Task: estimate the r2SCAN+rVV10 result for monoclinic Pr3Si2S8Cl (C2/c, No. 15).
Answer: unit cell volume 1305 Å³ and number of formula units Z 4

Q: What does PBEsol0 give for BaSr4N2Te2 (C2/m)?
A: The volume of the conventional unit cell is 550.5 Å³ and the number of atoms in the cell is 18.

Task: estimate the r2SCAN+rVV10 result for monoclinic Cu2CSe3 (C2, No. 5).
Answer: volume of the unit cell (72 atoms) 1405 Å³

Q: What does r2SCAN+rVV10 give for monoclinic LiAuBr4 (P21/c, No. 14)?
A: The unit cell volume is 316.7 Å³ and the number of atoms in the cell is 12.

Task: estimate the r2SCAN result for monoclinic Nb2NiAs (P21/m, No. 11).
Answer: conventional cell volume 123.0 Å³ and number of formula units Z 2

Q: What does r2SCAN give for tetragonal ScV2O4 (I41/amd, No. 141)?
A: The volume of the unit cell is 315.0 Å³ and the number of formula units Z is 4.

Task: estimate the r2SCAN result for orthorhombic Ir4Si (Cmmm, No. 65).
Answer: unit cell volume 146.0 Å³ and number of formula units Z 2

Q: What does r2SCAN give for tetragonal La5AlSn2 (I4/mcm, No. 140)?
A: The volume of the conventional unit cell is 1042 Å³ and the number of atoms in the cell is 32.

Q: What does PBE give for monoclinic GaSc2AlN4 (P2/m, No. 10)?
A: The conventional cell volume (8 atoms) is 82.64 Å³.

Q: What does PBEsol give for hexagonal TaMoInC (P-6m2, No. 187)?
A: The unit cell volume (Z = 2) is 118.9 Å³.

Q: What does MACE-MPA-0 (machine-learned potential) give for ZrWMo2N4 (P2/m)?
A: The cell volume is 84.87 Å³ and the number of atoms in the cell is 8.

Task: estimate the vdW-DF2 result for hexagonal CaPt3Al2 (P6/mmm, No. 191).
Answer: unit cell volume (Z = 1) 115.9 Å³

Task: estimate the PBEsol result for hexagonal Zr2CSi (P63/mmc, No. 194).
Answer: volume of the conventional unit cell (8 atoms) 126.3 Å³ and volume per atom 15.79 Å³

Q: What does r2SCAN give for trigonal NaLi2YSb2 (P-3m1, No. 164)?
A: The cell volume V is 136.7 Å³ and the number of formula units Z is 1.

Q: What does rigid-ion Morse (force field) give for cubic nickel oxide (Fm-3m, No. 225) (remark: not the ground state)?
A: The volume of the conventional unit cell is 73.54 Å³, the number of atoms in the cell is 8 and the volume per atom is 9.193 Å³.

Q: What does MACE-MPA-0 (machine-learned potential) give for monoclinic Sc2GeSiO7 (Cm, No. 8)?
A: The unit cell volume is 271.7 Å³, the number of formula units Z is 2 and the volume per atom is 12.35 Å³.

Q: What does PET-OMat (a learned potential that was trained on PBE), at its own relaxed structure and not DFT's give for pseudowollastonite-type strontium metasilicate?
A: The conventional cell volume (60 atoms) is 922.8 Å³ and the volume per atom is 15.38 Å³.

Task: estimate the r2SCAN result for La2CI (P63/mmc).
Answer: cell volume V 218.6 Å³ and number of atoms in the cell 8

Q: What does r2SCAN give for tetragonal La2MnCu3Ge4 (P-4m2, No. 115)?
A: The unit cell volume is 185.8 Å³ and the number of formula units Z is 1.

Task: estimate the PBEsol+D3(BJ) result for Na4HgP2 (R-3m).
Answer: conventional cell volume (hexagonal axes, Z = 3) 507.1 Å³

Task: estimate the PET-OMat-S (machine-learned potential) result for TiRh6Au2 (Immm).
Answer: cell volume 269.4 Å³ and number of formula units Z 2

Task: estimate the r2SCAN result for orthorhombic MgZnSiO4 (I212121, No. 24).
Answer: conventional cell volume (Z = 4) 316.4 Å³

Q: What does PBEsol give for Sn4Si4C5Ge3 (Pm)?
A: The volume of the unit cell (Z = 1) is 269.2 Å³.

Task: estimate the r2SCAN+rVV10 result for trigonal strontium iodate (P-3, No. 147).
Answer: cell volume (9 atoms) 143.2 Å³

Q: What does PBE+U give for tetragonal Ba3CoO4F (I4/mcm, No. 140)?
A: The volume of the conventional unit cell is 624.2 Å³, the number of atoms in the cell is 36 and the volume per atom is 17.34 Å³.

Q: What does r2SCAN+rVV10 give for triclinic Zn4InAsSe4 (P1, No. 1)?
A: The conventional cell volume is 236.4 Å³ and the number of formula units Z is 1.

Q: What does PBEsol give for monoclinic In3Te2S2 (C2/m, No. 12)?
A: The volume of the conventional unit cell is 362.3 Å³, the number of atoms in the cell is 14 and the volume per atom is 25.88 Å³.

Task: estimate the PBEsol result for trigonal SrBe2P2 (P-3m1, No. 164).
Answer: volume of the conventional unit cell 84.54 Å³ and number of formula units Z 1

Task: estimate the AM05 result for AuAl2 (P-3m1).
Answer: cell volume V (Z = 1) 49.60 Å³

Q: What does r2SCAN give for Mo2C (Pbcn)?
A: The cell volume (12 atoms) is 148.9 Å³.

Task: estimate the PBE result for cubic CsO4Cl.
Answer: cell volume V (24 atoms) 528.5 Å³

Task: estimate the r2SCAN result for Ba7In4HfNb4O24 (R3m).
Answer: unit cell volume (hexagonal axes) 1709 Å³, number of formula units Z 3 and volume per atom 14.24 Å³